First-principles data

Task: estimate the r²SCAN result for SrVF6 (R-3m, No. 166).
Answer: unit cell volume (hexagonal axes, 24 atoms) 303.6 Å³ and volume per atom 12.65 Å³

Q: What does r2SCAN+U give for RbCe2Br8 (P-1, No. 2)?
A: The unit cell volume (11 atoms) is 423.1 Å³ and the volume per atom is 38.46 Å³.

Task: estimate the r²SCAN result for ScTaN2 (P6_3/mmc, No. 194).
Answer: unit cell volume (Z = 2) 86.32 Å³ and volume per atom 10.79 Å³

Q: What does PBE give for LaIrB (P4/nmm, No. 129)?
A: The unit cell volume is 122.3 Å³, the number of formula units Z is 2 and the volume per atom is 20.38 Å³.

Q: What does PBE give for In2Ga4P3As3 (P3m1, No. 156)?
A: The unit cell volume (12 atoms) is 290.0 Å³.

Task: estimate the vdW-DF3-opt2 result for AuAsS (Pca2_1, No. 29).
Answer: unit cell volume (12 atoms) 262.9 Å³

Q: What does r²SCAN give for YPtAs (F-43m, No. 216)?
A: The unit cell volume is 260.6 Å³ and the number of atoms in the cell is 12.

Q: What does HSE06 give for CoMn8 (I4/mmm, No. 139) (remark: not the ground state; doubtful)?
A: The unit cell volume is 184.1 Å³ and the number of atoms in the cell is 18.

Task: estimate the PBE result for Cs2MgTiBr6 (P-3m1, No. 164).
Answer: unit cell volume 346.2 Å³ and number of formula units Z 1

Task: estimate the r²SCAN result for Sc3Fe2Si3 (Cmcm).
Answer: unit cell volume 512.3 Å³ and number of atoms in the cell 32

Q: What does r2SCAN+D3(BJ) give for Sc2GaN3 (Immm, No. 71)?
A: The unit cell volume (12 atoms) is 127.9 Å³.

Q: What does PBEsol give for NaHI2 (I4/mcm, No. 140)?
A: The unit cell volume (16 atoms) is 457.4 Å³.

Q: What does MACE-MPA-0 (machine-learned potential) give for Pb3HfTiO7 (I4mm, No. 107)?
A: The unit cell volume (Z = 2) is 353.3 Å³ and the volume per atom is 14.72 Å³.

Task: estimate the r²SCAN result for Mn2Ti3N5 (I4/mmm, No. 139).
Answer: unit cell volume 188.2 Å³ and number of formula units Z 2

Q: What does PBEsol give for Ga3Al3P4As2 (P3m1, No. 156)?
A: The unit cell volume (Z = 1) is 252.9 Å³ and the volume per atom is 21.07 Å³.

Task: estimate the HSE06 result for ordered Mg0.25Cd0.75Se0.25Te0.5S0.25 (Pm, No. 6).
Answer: unit cell volume (8 atoms) 244.6 Å³

Q: What does PBEsol give for ZrCo2 (Fd-3m, No. 227)?
A: The unit cell volume is 314.8 Å³ and the number of formula units Z is 8.

Q: What does rSCAN give for In4PAsSb2 (P3m1, No. 156)?
A: The unit cell volume is 247.6 Å³ and the number of formula units Z is 1.

Q: What does r²SCAN give for Y3Ru3SiAs2 (P-62m, No. 189)?
A: The unit cell volume (9 atoms) is 161.6 Å³.

Task: estimate the PBEsol result for diamond cubic silicon.
Answer: unit cell volume 161.0 Å³ and number of atoms in the cell 8

Q: What does rVV10 give for nickel disilicide (P4/mmm, No. 123)?
A: The unit cell volume (Z = 1) is 40.82 Å³.

Q: What does rVV10 give for PtPdSe4 (P-1, No. 2)?
A: The unit cell volume (Z = 1) is 128.2 Å³.

Task: estimate the r²SCAN result for PbSnTe2 (R3m, No. 160).
Answer: unit cell volume (hexagonal axes, 12 atoms) 406.8 Å³

Q: What does r²SCAN give for BaZn3(CO3)4 (R32, No. 155)?
A: The unit cell volume (hexagonal axes) is 658.8 Å³ and the number of atoms in the cell is 60.

Q: What does r²SCAN give for Ca5V3O13 (P6_3/m, No. 176)?
A: The unit cell volume (Z = 2) is 580.4 Å³.

Q: What does r²SCAN give for Ir19Al17Si25 (Cm)?
A: The unit cell volume is 1841 Å³ and the number of atoms in the cell is 122.

Q: What does PBEsol give for Rb2LuGaBr6 (R-3, No. 148)?
A: The unit cell volume (hexagonal axes) is 1046 Å³ and the number of atoms in the cell is 30.

Q: What does BEEF-vdW give for FeOI (P2/c, No. 13)?
A: The unit cell volume (6 atoms) is 133.9 Å³.

Task: estimate the r²SCAN result for Sr2MgPt3Sn4 (P-4m2, No. 115).
Answer: unit cell volume (Z = 1) 237.9 Å³ and volume per atom 23.79 Å³

Q: What does PBEsol give for Ir2Co3PtAl2 (Pmmm, No. 47)?
A: The unit cell volume (Z = 1) is 101.3 Å³.

Q: What does r2SCAN+SOC give for Tl4SiGe3P4 (Cm)?
A: The unit cell volume (24 atoms) is 610.1 Å³.

Q: What does r2SCAN+rVV10 give for α-chromic oxide?
A: The unit cell volume (hexagonal axes) is 286.5 Å³, the number of atoms in the cell is 30 and the volume per atom is 9.550 Å³.